DFT results

ordered In0.5Ga0.5Bi (P4/mmm)
functional: GGA-PBE
unit-cell volume (4 atoms): 112.4 Å³

KCr3S5 (C2/m)
functional: GGA-PBE
unit-cell volume (Z = 4): 686.9 Å³